* orthorhombic Ti3Si [Cmcm]: DFT (r2SCAN) unit cell volume 259.8 Å³, number of formula units Z 4, volume per atom 16.24 Å³
* cubic Cr3InN [Pm-3m]: DFT (LDA) conventional cell volume 56.66 Å³, number of atoms in the cell 5, volume per atom 11.33 Å³
* orthorhombic FeCdGa5 [Ama2]: SevenNet-l3i5 (machine-learned potential) unit cell volume (Z = 4) 468.5 Å³
* Li2Pt [P6/mmm]: PET-OMat-S (machine-learned potential) cell volume V (Z = 1) 40.56 Å³